With r2SCAN, we obtain for Y2Co [C2/m] a single-crystal elastic constant C11 of 72.6 GPa, a single-crystal elastic constant C12 of 33.5 GPa, a single-crystal elastic constant C13 of 30.6 GPa, a single-crystal elastic constant C22 of 89.8 GPa, a single-crystal elastic constant C23 of 35.1 GPa and a single-crystal elastic constant C33 of 89.1 GPa.

With r2SCAN+U, we obtain for BaLa2NiO5 [Immm] a single-crystal elastic constant C44 of 40.3 GPa, a single-crystal elastic constant C55 of 70.5 GPa and a single-crystal elastic constant C66 of 30.8 GPa.

With r2SCAN, we obtain for Li13Si4 [Pbam] a single-crystal elastic constant C44 of 23.1 GPa, a single-crystal elastic constant C55 of 25.5 GPa and a single-crystal elastic constant C66 of 29.8 GPa.

With r2SCAN, we obtain for Sc3Mn4Ge4 [Immm] a single-crystal elastic constant C11 of 163 GPa, a single-crystal elastic constant C12 of 65.3 GPa, a single-crystal elastic constant C13 of 60.6 GPa, a single-crystal elastic constant C22 of 147 GPa, a single-crystal elastic constant C23 of 40.9 GPa and a single-crystal elastic constant C33 of 184 GPa.

With r2SCAN+U, we obtain for Tl2Fe(SO4)2·6H2O [P21/c] a single-crystal elastic constant C44 of 8.6 GPa, a single-crystal elastic constant C55 of 12.0 GPa, a single-crystal elastic constant C66 of 5.5 GPa, a single-crystal elastic constant C15 of -6.8 GPa, a single-crystal elastic constant C25 of 0.5 GPa and a single-crystal elastic constant C35 of -2.5 GPa.

With r2SCAN, we obtain for Y2IrSn4 [Amm2] a single-crystal elastic constant C11 of 130 GPa, a single-crystal elastic constant C12 of 47.8 GPa, a single-crystal elastic constant C13 of 61.6 GPa, a single-crystal elastic constant C22 of 119 GPa, a single-crystal elastic constant C23 of 62.7 GPa and a single-crystal elastic constant C33 of 96.2 GPa.

With r2SCAN+rVV10, we obtain for CsP7 [Pbcm] a single-crystal elastic constant C44 of 12.7 GPa, a single-crystal elastic constant C55 of 9.1 GPa and a single-crystal elastic constant C66 of 4.4 GPa.

With r2SCAN, we obtain for SrY2IrO6 [P21/c] a single-crystal elastic constant C44 of 52.4 GPa, a single-crystal elastic constant C55 of 55.3 GPa, a single-crystal elastic constant C66 of 38.8 GPa, a single-crystal elastic constant C15 of 1.8 GPa, a single-crystal elastic constant C25 of -5.9 GPa and a single-crystal elastic constant C35 of 1.9 GPa.